Calculated properties

Compound  Space group  Method  Result
CdLa2MnO6  R-3  r²SCAN  unit cell volume (hexagonal axes, 30 atoms) 387.1 Å³; volume per atom 12.90 Å³
MoO3 (molybdic oxide)  P4/nmm  GGA-PBEsol  volume of the conventional unit cell (8 atoms) 112.0 Å³
Ni4O5  I4/m  r²SCAN  unit cell volume (Z = 2) 171.0 Å³; volume per atom 9.500 Å³
omeiite (OsAs2)  -  GGA-PBE  unit cell volume 104.5 Å³; number of atoms in the cell 6; volume per atom 17.42 Å³
Cu3WO6  Pa-3  HSE  unit cell volume (80 atoms) 947.2 Å³
K2PoCl8  C2/m  r2SCAN+rVV10  unit cell volume 722.0 Å³; number of atoms in the cell 22
Pt2Ni2SiGe3  Pm  GGA-PBEsol  unit cell volume 115.6 Å³; number of formula units Z 1
Ca2HfTiO6  P21/c  r²SCAN  unit cell volume 238.4 Å³; number of atoms in the cell 20
ZrTa5  Cmmm  r²SCAN  cell volume V (Z = 2) 224.9 Å³
BaSrBi2NiTe2O12  R3  GGA-PBEsol  unit cell volume (hexagonal axes) 744.0 Å³; number of formula units Z 3
LaTaO4 (lanthanum tantalate)  C2/c  r²SCAN  cell volume V 331.7 Å³; number of atoms in the cell 24
In2Bi  P63/mmc  r2SCAN+rVV10  unit-cell volume (Z = 2) 169.7 Å³; volume per atom 28.28 Å³
antifluorite magnesium stannide  Fm-3m  PBE+D3(BJ)  conventional cell volume (Z = 4) 303.9 Å³; volume per atom 25.32 Å³
InAlBi2  P3m1  SevenNet-l3i5 (machine-learned potential)  volume of the unit cell 148.4 Å³; number of atoms in the cell 4
Cu2AlS3  Cm  GGA-PBEsol  volume of the unit cell (Z = 2) 212.7 Å³; volume per atom 17.72 Å³
Be2NiSiSe4  I-4  r²SCAN  volume of the unit cell (16 atoms) 292.8 Å³; volume per atom 18.30 Å³
Sn3SiO8  P2/m  MACE-MPA-0 (machine-learned potential)  unit cell volume 136.6 Å³; number of formula units Z 1
Ti3Co3Ge2Si  P-6  MACE-MPA-0 (machine-learned potential)  unit cell volume (Z = 1) 121.9 Å³
NaInSe2  R-3m  r2SCAN+rVV10  volume of the conventional unit cell (hexagonal axes) 283.9 Å³; number of formula units Z 3
ordered Ga0.5Al0.5P  P3m1  r²SCAN  volume of the conventional unit cell (4 atoms) 81.71 Å³
Y3O3ICl2  C2/m  r2SCAN+rVV10  cell volume V 752.4 Å³; number of formula units Z 4
TlWSbO6  Ima2  r²SCAN  unit cell volume (Z = 4) 547.9 Å³
CuPt-ordered InAs0.5Sb0.5  -  GGA-PBE  volume of the conventional unit cell (hexagonal axes, 12 atoms) 402.5 Å³
Li2AlIrO4  P2/m  r²SCAN  cell volume 71.43 Å³; number of atoms in the cell 8